First-principles data

CrVF6 [R-3], at 600 K | r2SCAN+U | κL,a: 5.4 W/(m·K) | lattice thermal conductivity along [010]: 5.4 W/(m·K) | phonon thermal conductivity parallel to c: 8.0 W/(m·K)